Computed values

K₂MgZrSe₃S (space group Pm, no. 6)
functional: SCAN+rVV10
calculated energy band gap: 1.28 eV

K₄AtO₆ (space group R3̄c, no. 167)
functional: r2SCAN
O magnetic moment: 0.16 μB